Computed values

When Cr<sub>2</sub>WHfN<sub>4</sub> (space group P3m1, trigonal) is calculated with MACE-MPA-0 (machine-learned potential), the volume of the unit cell (Z = 2) is 156.0 Å³ and the volume per atom is 9.752 Å³. When RbTl2AsBr6 (space group R-3, #148) is calculated with r2SCAN+rVV10, the volume of the unit cell (hexagonal axes) is 1071 Å³ and the number of atoms in the cell is 30. We ran r²SCAN on LaPt<sub>2</sub>B (space group P4/nmm, tetragonal) and found that its unit-cell volume is 144.5 Å³, its number of formula units Z is 2 and its volume per atom is 18.06 Å³. When AgScCr<sub>2</sub>O<sub>8</sub> (space group I-4m2, tetragonal) is calculated with r²SCAN, the unit cell volume (24 atoms) is 295.9 Å³. When Cs<sub>2</sub>Hg<sub>6</sub>S<sub>7</sub> (space group P4<sub>2</sub>nm, tetragonal) is calculated with PBE0, the unit cell volume (Z = 2) is 846.6 Å³. We ran r²SCAN on Ag<sub>3</sub>Pb<sub>3</sub>AuBi (space group Pmm2, orthorhombic) and found that its unit-cell volume (Z = 1) is 203.4 Å³. When GaNb4S8 (space group F-43m) is calculated with r²SCAN, the unit cell volume is 1010 Å³ and the number of formula units Z is 4. When NaSi<sub>3</sub>BO<sub>8</sub> (space group P-1, triclinic) is calculated with HSE06+D3, the conventional cell volume is 288.1 Å³, the number of atoms in the cell is 26 and the volume per atom is 11.08 Å³. We ran PET-MAD-S 1.6 (machine-learned potential) on ZrWC<sub>2</sub> (space group R-3m, rhombohedral) and found that its unit-cell volume (hexagonal axes, Z = 3) is 138.2 Å³ and its volume per atom is 11.52 Å³. When Pd<sub>2</sub>Cu<sub>3</sub>Cd<sub>4</sub>In (space group R-3m, rhombohedral) is calculated with r²SCAN, the unit cell volume (hexagonal axes) is 489.9 Å³, the number of atoms in the cell is 30 and the volume per atom is 16.33 Å³. We ran SCAN on L12 Au<sub>3</sub>Li and found that its conventional cell volume (4 atoms) is 62.84 Å³. We ran GGA-PBEsol on zirconium(IV) silicate (space group F-43m, cubic) and found that its unit cell volume is 560.8 Å³, its number of formula units Z is 4 and its volume per atom is 23.37 Å³.